Sc2Te3 (space group Fddd), self-trapped electron; r²SCAN+rVV10 (remark: no self-trapped carrier was found); trapping energy: 0.00 eV
AgBaSF (space group P4/nmm), self-trapped hole; r2SCAN (remark: no self-trapped carrier was found); trapping energy: 0.00 eV
ZrPdBi2O6 (space group C2), self-trapped hole; r2SCAN; trapping energy: 0.19 eV; level above valence band: 0.78 eV; distortion energy: 0.59 eV
RbBiCr4O14 (space group P21/c), self-trapped hole; r2SCAN; trapping energy: 0.52 eV; level above valence band: 1.33 eV; distortion energy: 0.81 eV; hopping barrier: 0.27 eV
RuYNaH6 (space group F-43m), self-trapped hole; r2SCAN; trapping energy: 0.61 eV; level above valence band: 1.62 eV; distortion energy: 1.01 eV; hopping barrier: 0.16 eV
AgSnO5As (space group C2/c), self-trapped hole; r2SCAN; trapping energy: 0.68 eV; level above valence band: 1.53 eV; distortion energy: 0.85 eV; hopping barrier: 0.27 eV
Ca8AsP3I4 (space group R-3m), self-trapped electron; r²SCAN+rVV10 (remark: no self-trapped carrier was found); trapping energy: 0.00 eV
RhZnF5 (space group C2/c), self-trapped hole; r2SCAN; trapping energy: 0.76 eV; level above valence band: 1.66 eV; distortion energy: 0.90 eV; hopping barrier: 0.28 eV
Zn2MoO7Te (space group P2_1), self-trapped hole; r2SCAN; trapping energy: 0.62 eV; level above valence band: 1.59 eV; distortion energy: 0.97 eV; hopping barrier: 0.24 eV